Zr2AuB2 (space group Cmmm) | DFT (PBEsol) | unit-cell volume (10 atoms): 139.1 Å³ | volume per atom: 13.91 Å³
Li2CuSb (space group F-43m) | DFT (PBEsol) | unit-cell volume (16 atoms): 245.9 Å³ | volume per atom: 15.37 Å³
SrHfSb2S2 (space group P4mm) | PET-OMAD-S (machine-learned potential) | unit-cell volume: 142.4 Å³ | number of atoms in the cell: 6
HfTiMo2Si4 (space group C2/m) | PET-OMat-S (machine-learned potential) | unit-cell volume: 248.6 Å³ | number of atoms in the cell: 16
NiSc2TiO6 (space group R3) | r2SCAN+U | unit-cell volume (hexagonal axes, Z = 3): 326.7 Å³ | volume per atom: 10.89 Å³
Cr2SiO4 (space group Fddd) | r2SCAN+rVV10 | unit-cell volume: 599.8 Å³ | number of atoms in the cell: 56 | volume per atom: 10.71 Å³
Ti6IrBi (space group Pm-3) | DFT (PBEsol) | unit-cell volume: 131.7 Å³ | number of atoms in the cell: 8
Bi3GaSe6 (space group P-3m1) | r2SCAN+rVV10 | unit-cell volume: 574.2 Å³ | number of formula units Z: 2
Mg2PdPtH8 (space group C2/m) | r2SCAN+SOC | unit-cell volume: 222.6 Å³ | number of atoms in the cell: 24
Na2Mn3P2Cl2 (space group C2/c) | PET-OMat-S (machine-learned potential) | unit-cell volume: 704.4 Å³ | number of atoms in the cell: 36
PdInSn (space group Amm2) | DFT (PBEsol) | unit-cell volume (Z = 2): 124.5 Å³ | volume per atom: 20.74 Å³
Ta3Fe3S8 (space group R-3m) | MACE-MPA-0 (machine-learned potential) | unit-cell volume (hexagonal axes, 42 atoms): 752.0 Å³
InBiS2 (space group R3m) | rSCAN | unit-cell volume (hexagonal axes): 331.8 Å³ | number of formula units Z: 3
NdRh2Cd (space group Pmma) | MACE-MPA-0 (machine-learned potential) | unit-cell volume (8 atoms): 170.5 Å³
ZrZnPb (space group P6_3/mmc) | DFT (r2SCAN) | unit-cell volume: 124.9 Å³ | number of formula units Z: 2
LiBiF4 (space group I41/a) | r2SCAN+rVV10 | unit-cell volume (Z = 4): 307.2 Å³
rutile RuO2 | r2SCAN+D4 | unit-cell volume: 62.58 Å³ | number of formula units Z: 2
Cs16Cu16PoSe15 (space group Fmm2) | HSEsol | unit-cell volume: 6340 Å³ | number of formula units Z: 4
Ti3Hf (space group Amm2) | OFR2 | unit-cell volume: 146.0 Å³ | number of atoms in the cell: 8 | volume per atom: 18.25 Å³
Cs2NbBr2I4 (space group I4/mmm) | vdW-DF3-opt2 | unit-cell volume (18 atoms): 694.1 Å³
CaHfO2F2 (space group R3m) | DFT (PBEsol) | unit-cell volume (hexagonal axes, Z = 3): 216.0 Å³
PbV2O7 (space group P-31c) | r2SCAN+U | unit-cell volume: 353.0 Å³ | number of atoms in the cell: 20 | volume per atom: 17.65 Å³
In5As2PSO2 (space group Pmm2) | DFT (r2SCAN) | unit-cell volume: 284.0 Å³ | number of atoms in the cell: 11
ZnS (space group P6_3/mmc) | DFT (PBE) | unit-cell volume (Z = 2): 67.44 Å³ | volume per atom: 16.86 Å³
Li5Al2Cr3O10 (space group P-1) | DFT (PBE) | unit-cell volume (20 atoms): 172.6 Å³ | volume per atom: 8.630 Å³
Ag3CrI2F6 (space group C2/m) | r2SCAN+U | unit-cell volume: 451.9 Å³ | number of formula units Z: 2
Cs2PdTe2 (space group Pbam) | hybrid DFT (HSE06) | unit-cell volume: 386.4 Å³ | number of formula units Z: 2 | volume per atom: 38.64 Å³
Sr2PbHfO6 (space group P2_1/c) | DFT (r2SCAN) | unit-cell volume: 282.8 Å³ | number of atoms in the cell: 20
W2GeSn3 (space group Cm) | DFT (PBEsol) | unit-cell volume (12 atoms): 217.4 Å³
InAlPSb (space group P3m1) | PBE+D3(BJ) | unit-cell volume: 109.8 Å³ | number of formula units Z: 1
La2TaNb3Co4 (space group C222) | DFT (PBEsol) | unit-cell volume: 363.5 Å³ | number of formula units Z: 2 | volume per atom: 18.17 Å³
Y3RhPd2Ga3 (space group P-62m) | DFT (r2SCAN) | unit-cell volume (Z = 1): 174.5 Å³